Computed values

Q: What does r²SCAN give for Sr3MnN3 (P63/m)?
A: The cell volume (Z = 2) is 266.3 Å³.

Q: What does r²SCAN give for Bi5As4Te (Immm)?
A: The volume of the conventional unit cell (20 atoms) is 567.4 Å³.

Q: What does r²SCAN give for Hf5Sn2 (Cmcm)?
A: The conventional cell volume is 627.5 Å³ and the number of atoms in the cell is 28.

Task: estimate the SevenNet-l3i5 (machine-learned potential) result for TiVN2 (P4/mmm).
Answer: volume of the conventional unit cell (Z = 1) 37.11 Å³ and volume per atom 9.279 Å³

Task: estimate the PBEsol result for Y4CNS2 (P2/m).
Answer: unit cell volume (8 atoms) 141.8 Å³

Task: estimate the PBEsol result for Ba2P (I4/mmm).
Answer: unit cell volume 403.8 Å³, number of formula units Z 4 and volume per atom 33.65 Å³

Task: estimate the PBEsol result for Ru5Mo3 (R32).
Answer: cell volume V (hexagonal axes) 344.5 Å³ and number of atoms in the cell 24

Task: estimate the PET-OMAD-S (machine-learned potential) result for CaAgBi (F-43m).
Answer: unit-cell volume 323.0 Å³, number of formula units Z 4 and volume per atom 26.92 Å³

Task: estimate the rev-vdW-DF2 result for GaBAsP (R3m).
Answer: volume of the conventional unit cell (hexagonal axes) 205.5 Å³ and number of formula units Z 3

Task: estimate the MACE-MPA-0 (machine-learned potential) result for ordered In0.5Al0.5P (R-3m).
Answer: unit cell volume (hexagonal axes, 12 atoms) 222.6 Å³ and volume per atom 18.55 Å³

Q: What does HSE06 give for RuRhCo2Al4 (I4/mmm)?
A: The unit cell volume is 194.5 Å³, the number of atoms in the cell is 16 and the volume per atom is 12.16 Å³.

Task: estimate the HSE06 result for Sr7PbTi12O32 (Cm).
Answer: volume of the conventional unit cell (Z = 2) 1381 Å³ and volume per atom 13.28 Å³

Task: estimate the LDA result for InBAl2N4 (P3m1).
Answer: cell volume (8 atoms) 82.15 Å³

Q: What does r²SCAN give for In2TeSe2 (R3m)?
A: The unit cell volume (hexagonal axes) is 462.6 Å³, the number of atoms in the cell is 15 and the volume per atom is 30.84 Å³.

Task: estimate the rev-vdW-DF2 result for B2 RuTi (Pm-3m).
Answer: unit cell volume 28.95 Å³ and number of formula units Z 1

Task: estimate the PBEsol result for TaCoNiGa (F-43m).
Answer: unit cell volume 203.9 Å³, number of formula units Z 4 and volume per atom 12.74 Å³

Task: estimate the PET-OMAD-S (machine-learned potential) result for Li3Sb (Fm-3m).
Answer: volume of the conventional unit cell 272.7 Å³ and number of atoms in the cell 16

Task: estimate the PBEsol result for La2NiAuGe4 (Amm2).
Answer: volume of the unit cell 322.6 Å³, number of atoms in the cell 16 and volume per atom 20.16 Å³

Q: What does PBEsol give for NaZn2AlSe3S (Cm)?
A: The volume of the conventional unit cell is 372.6 Å³ and the number of formula units Z is 2.

Task: estimate the PET-MAD-S 1.6 (machine-learned potential) result for RbSnInBr6 (P312).
Answer: volume of the conventional unit cell (Z = 1) 352.6 Å³

Q: What does PET-OMAD-S (machine-learned potential) give for Hf3TiN4 (P-6m2)?
A: The unit-cell volume is 86.90 Å³, the number of formula units Z is 1 and the volume per atom is 10.86 Å³.

Q: What does PBE give for WMo3 (Cmmm)?
A: The cell volume is 127.2 Å³ and the number of formula units Z is 2.

Q: What does r²SCAN give for Bi3As5Te6 (Pm)?
A: The cell volume (14 atoms) is 426.1 Å³.

Q: What does r²SCAN give for AgZn2F6 (C2/m)?
A: The cell volume V is 226.3 Å³ and the number of atoms in the cell is 18.

Task: estimate the r²SCAN result for V3Ga (P4/mmm).
Answer: unit cell volume (4 atoms) 55.28 Å³

Q: What does HSE06 give for LaAsS (Pnma)?
A: The cell volume V (12 atoms) is 284.8 Å³ and the volume per atom is 23.73 Å³.

Task: estimate the r2SCAN+rVV10 result for Ca2Mg2As2O (I4/mmm).
Answer: unit cell volume (Z = 2) 262.9 Å³

Q: What does r²SCAN give for GdCo3B2 (P6/mmm)?
A: The unit cell volume (6 atoms) is 65.16 Å³ and the volume per atom is 10.86 Å³.

Task: estimate the r²SCAN result for Bi3O2S3 (C2/m).
Answer: conventional cell volume 668.2 Å³, number of atoms in the cell 32 and volume per atom 20.88 Å³

Q: What does PBEsol give for CrCoFe6Pt2Ni6 (Cm) (remark: doubtful)?
A: The unit cell volume is 365.1 Å³, the number of formula units Z is 2 and the volume per atom is 11.41 Å³.

Q: What does r²SCAN give for Y2ScZrSb2 (P-4m2)?
A: The unit cell volume is 153.9 Å³, the number of formula units Z is 1 and the volume per atom is 25.65 Å³.

Task: estimate the r²SCAN result for Nb2SiO5 (P-1).
Answer: conventional cell volume (Z = 4) 379.8 Å³